Computed values

We ran HISS on Sr$_2$ZnGe$_2$OSe$_6$ (P$\bar{4}$2$_1$m) and found that its calculated electronic band gap at the HISS level is 2.89 eV and its offset of the lowest direct gap above the band gap calculated with HISS is 0.09 eV.

We ran HISS on Cs$_2$NiSb$_2$ (Cmcm) and found that its calculated electronic band gap at the HISS level is 1.54 eV and its offset of the lowest direct gap above the band gap calculated with HISS is 0.22 eV.

We ran HISS on MgCdGeSe$_4$ (Pnma) and found that its calculated electronic band gap at the HISS level is 2.41 eV and its offset of the lowest direct gap above the band gap calculated with HISS is 0.06 eV.

We ran HISS on Y$_2$Be$_3$Si$_6$O$_{18}$ (P6/mcc) and found that its calculated electronic band gap at the HISS level is 6.85 eV and its offset of the lowest direct gap above the band gap calculated with HISS is 0.00 eV.